DFT results

C14H8O2 (P21/c, monoclinic) / HSE06+D3 / unit cell volume (Z = 2): 470.2 Å³
Al7InP8 (R3m, rhombohedral) / PET-MAD-S 1.6 (machine-learned potential) / cell volume V (hexagonal axes): 1014 Å³ / number of atoms in the cell: 48 / volume per atom: 21.13 Å³